Computed values

Al4YN5 (C2/m)
functional: PBEsol
conventional cell volume (Z = 2): 193.4 Å³